VSeS (No. 74) by PBEsol -> density 5.16 g/cm^3, energy relative to competing phases 114 meV per atom, DOS at the Fermi level 0.74 per eV per atom
HfW2NbSi4 (No. 6) by r2SCAN -> density 10.31 g/cm^3, mean nearest-neighbor separation 2.545 Å, unit-cell parameter a 4.892 Å, cell length b 4.034 Å, c-axis length 6.134 Å, interaxial angle β in the conventional cell 90.70 degrees
RbNb2W13Bi2 (No. 129) by r2SCAN+rVV10 -> density 13.75 g/cm^3, energy relative to competing phases 104 meV per atom, cohesion energy 7.14 eV/atom, DOS at the Fermi level 0.62 per eV per atom
amorphous La46Hf36Si18 oxide by r2SCAN+rVV10 (remark: a learned potential made the glass) -> density 6.72 g/cm^3
calcium bromide (No. 205) by r2SCAN+rVV10 -> density 3.67 g/cm^3, energy relative to competing phases 25 meV per atom, cohesion energy 3.99 eV/atom [observed: CaBr2 (Pnnm): density 3.353 g/cm³ (given as specific gravity), cohesive energy 263.8 kcal/mol (298 K)]
Zr2Pt2GeSn (No. 160) by r2SCAN -> density 10.25 g/cm^3, mean nearest-neighbor separation 2.676 Å, unit-cell parameter a 4.437 Å, c-axis length 21.77 Å, average nearest-neighbor distance at the 4-coordinate Sn site 2.739 Å
amorphous Co67Hf20Nb13 by r2SCAN (remark: a learned potential made the glass) -> density 10.6 g/cm^3
strontium tetraphosphate (No. 2) by r2SCAN -> density 3.66 g/cm^3, energy relative to competing phases -1 meV per atom, cohesion energy 5.69 eV/atom
Li5V4N8 (No. 1) by PBEsol -> density 3.17 g/cm^3, energy relative to competing phases 99 meV per atom, DOS at the Fermi level 0.33 per eV per atom
Sr3LaTa3O11(O2) (No. 1) by r2SCAN -> density 7.41 g/cm^3, energy relative to competing phases 79 meV per atom, cohesion energy 6.65 eV/atom
CaScAuSe3 (No. 11) by r2SCAN -> density 6.278 g/cm^3, mean nearest-neighbor separation 2.716 Å, unit-cell parameter a 7.727 Å, cell length b 3.943 Å, c-axis length 9.342 Å, interaxial angle β in the conventional cell 105.3 degrees
CaLaCrTiO6 (No. 7) by r2SCAN -> density 5.43 g/cm^3, energy relative to competing phases 0 meV per atom, cohesion energy 6.43 eV/atom
Ti2NiPt2CuAl2 (P-4m2) by r2SCAN -> density 9.74 g/cm^3
ReFeSi (No. 40) by r2SCAN -> density 12.59 g/cm^3, energy relative to competing phases 92 meV per atom, cohesion energy 5.79 eV/atom, DOS at the Fermi level 0.63 per eV per atom
YThCoC2 (No. 107) by r2SCAN -> density 7.97 g/cm^3, energy relative to competing phases 50 meV per atom, cohesion energy 6.34 eV/atom, DOS at the Fermi level 0.24 per eV per atom
Y3Co8Ni (R-3m) by r2SCAN -> density 7.50 g/cm^3